First-principles data

Formula, Symmetry, Functional, Result
γ-CuTi, -, DFT-r2SCAN, volume of the unit cell (4 atoms) 56.50 Å³
NpRb2F6, Cmcm, DFT-r2SCAN, volume of the unit cell 628.2 Å³; number of atoms in the cell 36